{"formula": "W2RhIr5", "sg": "Amm2, No. 38", "case": "(100) surface plane, terminated by WIr3 over WRhIr2 and, on the other side, terminated by WRhIr2 over WIr3", "xc": "r²SCAN", "mean surface energy [J/m²]": 2.76, "mean tensile surface stress averaged over directions [N/m]": 4.7}
{"formula": "Sc4Mg3Al", "sg": "R-3m, No. 166", "xc": "r²SCAN", "interband ε2 (3 eV)": 7.8, "interband ε2 (5 eV)": 8.0}
{"formula": "Rb3K4O2I3", "sg": "Immm", "xc": "r2SCAN+rVV10", "volume [Å³ per atom]": 34.0}
{"formula": "RhPdGaAl", "sg": "P4mm, No. 99", "xc": "r²SCAN", "width of hyperbolic range [eV]": 0.00, "mean interband ε2 from 800 to 2500 nm": 20}
{"formula": "Mg6GaGe2", "sg": "Immm", "case": "(013) surface, ending in 3 Mg over GaGe2", "xc": "r²SCAN", "work function [eV]": 3.65}
{"formula": "Ba4CuNb3O12", "sg": "Im-3m", "xc": "r²SCAN", "remark": "has imaginary modes; may be too low, without LO-TO splitting", "highest phonon frequency [cm-1]": 783}
{"formula": "cubic gadolinium orthoaluminate", "xc": "r²SCAN", "gap slope with pressure [meV/GPa]": 18.4, "theoretical gap slope with log volume [eV]": -4.07, "theoretical least direct gap slope with log volume [eV]": -3.73, "log moment slope with log volume": 0.02, "hydrostatic bulk modulus [GPa]": 222, "lab value": "GdAlO3 (perovskite, Pnma): bulk modulus 203 GPa (adiabatic aggregate value)"}
{"formula": "Y2Cr2O7", "sg": "I41/a", "xc": "r2SCAN+U", "Curie temperature [K]": 188, "mean field temperature [K]": 268, "Curie Weiss temperature [K]": 268, "magnon bandwidth [meV]": 95, "spin wave stiffness [meV Å²]": 171, "exchange stiffness [pJ/m]": 2.2}